At the DFT-LDA level, Ga2NP [P-6m2, No. 187] shows a unit-cell volume of 66.22 Å³ and a number of atoms in the cell of 4.